Calculated properties

Q: What does DFT-r2SCAN give for tetragonal ScRhPtSn (space group I-4m2)?
A: The cell volume V (8 atoms) is 134.9 Å³.